Calculated properties

We ran vdW-DF3-opt1 on Ga2Se3 in Cmc21 and found that its volume of the conventional unit cell is 463.0 Å³ and its number of atoms in the cell is 20.

We ran r2SCAN meta-GGA on orthorhombic Sc<sub>3</sub>AlO in Cmmm, #65 and found that its volume of the conventional unit cell is 339.2 Å³ and its number of atoms in the cell is 20.

When rhombohedral PdPbI<sub>6</sub> in R-3m, #166 is calculated with PET-MAD-S 1.6 (machine-learned potential), the volume of the conventional unit cell (hexagonal axes, Z = 3) is 979.1 Å³.

When cubic Sr<sub>6</sub>ZrO<sub>8</sub> in Fm-3m, #225 is calculated with SevenNet-0 (machine-learned potential), the volume of the conventional unit cell (Z = 4) is 1067 Å³.

We ran B3LYP on ZrGeO4 in I41/a and found that its volume of the conventional unit cell is 256.6 Å³, its number of atoms in the cell is 24 and its volume per atom is 10.69 Å³.

We ran HSE06 hybrid DFT on monoclinic RbLiCuAs in P2<sub>1</sub>/m, #11 and found that its volume of the conventional unit cell is 208.0 Å³ and its number of formula units Z is 2.

We ran SevenNet-0+D3(BJ) (machine-learned potential) on tetragonal HgBr in I4/mmm, #139 and found that its volume of the conventional unit cell is 244.4 Å³ and its number of atoms in the cell is 8.

When orthorhombic Ag<sub>2</sub>HgGeS<sub>2</sub>Te<sub>2</sub> in Fmm2, #42 is calculated with r2SCAN meta-GGA, the volume of the conventional unit cell (32 atoms) is 886.0 Å³ and the volume per atom is 27.69 Å³.

We ran r²SCAN+D3(BJ) on monoclinic ZnZrO<sub>3</sub> in C2/m, #12 and found that its volume of the conventional unit cell (Z = 4) is 264.0 Å³ and its volume per atom is 13.20 Å³.

When rhombohedral SrMgAu<sub>4</sub>Al<sub>2</sub> in R-3m, #166 is calculated with r2SCAN meta-GGA, the volume of the conventional unit cell (hexagonal axes, Z = 3) is 482.2 Å³ and the volume per atom is 20.09 Å³.

We ran r2SCAN meta-GGA on triclinic Na<sub>15</sub>Mg<sub>4</sub>Al<sub>7</sub>Sn<sub>4</sub>O<sub>30</sub> in P1, #1 and found that its volume of the conventional unit cell (60 atoms) is 807.6 Å³.

When trigonal Si<sub>2</sub>GeSn in P3m1, #156 is calculated with SevenNet-l3i5 (machine-learned potential), the volume of the conventional unit cell is 98.65 Å³, the number of formula units Z is 1 and the volume per atom is 24.66 Å³.

We ran r²SCAN+U on B$_{4}$CuLi$_{6}$O$_{10}$ in P$\bar{1}$ and found that its volume of the conventional unit cell (Z = 1) is 198.2 Å³ and its volume per atom is 9.440 Å³.

When orthorhombic Er<sub>2</sub>Au in Pnma, #62 is calculated with r2SCAN meta-GGA, the volume of the conventional unit cell is 301.0 Å³ and the number of formula units Z is 4.

We ran DFT (PBEsol) on trigonal SrMg<sub>2</sub>As<sub>2</sub> in P-3m1, #164 and found that its volume of the conventional unit cell is 123.1 Å³ and its number of formula units Z is 1.

When KCoNiIn9 in P-6m2 is calculated with DFT-LDA, the volume of the conventional unit cell is 269.0 Å³ and the number of formula units Z is 1.